First-principles data

formula	symmetry	theory	result
As2SSc3	#164	HSE06	frequency of the lowest Γ-point optical mode (negative values denote imaginary frequencies) 119.8 cm⁻¹
6H SiC(0001)B deposited on LaYO3(110)	-	r2SCAN+rVV10	work of separation per unit area 2.54 J/m2; minimum atom–atom distance between film and substrate 1.61 Å; interface dipole potential step ΔV 3.11 eV